DFT results

CaMoO4 (001) [I4_1/a]/HfO2 (110) [Fm-3m] heterostructure by r2SCAN+rVV10 with HSE06 band edges → Ev(film) - Ev(substrate) -1.53 eV, Ec(film) - Ec(substrate) -2.14 eV
La6Co2N (space group C2/m), (110) surface, 3.7 Å film by r2SCAN+rVV10+SOC → E_vac − EF 2.38 eV